Formula; Symmetry; Case; experiment; Method; Néel point calculated by the linear-response method [K]
CoZnH3; Pm-3m, No. 221; -; -; r²SCAN linear response, Monte Carlo; 808
CsFeSnS3; Cmcm, No. 63; -; -; r²SCAN linear response, Monte Carlo; 258
cubic RbNiF3; Pm-3m, No. 221; transition: Néel; -; r²SCAN linear response, Monte Carlo; 259
BaSrTc2O6; Fm-3m; transition: Néel; -; r²SCAN linear response, Monte Carlo; 899
Ba2TiReO6; R-3m, No. 166; transition: Néel; -; r²SCAN linear response, Monte Carlo; 379
VO; C2/m, No. 12; transition: Néel; -; PBE+U linear response, Monte Carlo; 724
ThFeSi; I41md, No. 109; transition: Néel; -; PBE linear response, Monte Carlo; 130
KFe2OF5; P4/mmm; transition: Néel; -; r²SCAN linear response, Monte Carlo; 538
CaYMnGe2; Cmcm, No. 63; transition: Néel; -; PBE linear response, Monte Carlo; 216
SrFe2O4; R32, No. 155; -; -; r²SCAN linear response, Monte Carlo; 1053
NaCoO2; Pna21; transition: Néel; -; r²SCAN+U linear response, Monte Carlo; 466
FeF3; I4/mcm, No. 140; -; FeF3 (R-3c): Néel temperature 364 K (onset of antiferromagnetism with weak ferromagnetism); r²SCAN linear response, Monte Carlo; 528